Computed values

K$_3$NaW$_2$O$_8$ [C2/c]
functional: r2SCAN
atomisation energy per atom including spin-orbit effects: 5.32 eV per atom

C$_{18}$H$_{20}$N$_8$O$_2$Pt [P$\bar{1}$]
functional: r2SCAN+rVV10
atomisation energy per atom including spin-orbit effects: 4.91 eV per atom

K$_2$Hf$_2$O$_5$ [Pnna]
functional: r2SCAN
atomisation energy per atom including spin-orbit effects: 6.22 eV per atom

K$_2$HfCl$_8$ [C2/m]
functional: r2SCAN+rVV10
atomisation energy per atom including spin-orbit effects: 3.55 eV per atom